Simulation summary

When SnS2 (α) is measured, the density is 4.5 g/cm³.
Q: What does DFT-r2SCAN give for stannic sulfide (Fd-3m, No. 227)?
A: The unit-cell edge length a is 10.43 Å, the density is 4.280 g cm⁻³, the average nearest-neighbour interatomic distance is 2.577 Å and the mean separation ⟨d⟩ between sulfur and its 3 closest neighbors is 2.577 Å.

Q: What does DFT-r2SCAN give for Y3MgAg (Cmcm, No. 63)?
A: The main component Vzz of the EFG tensor at Mg is -0.39 ×10²¹ V/m², the magnitude of CQ(Mg) is 1.89 MHz and the highest NQR transition frequency for Mg is 0.566 MHz.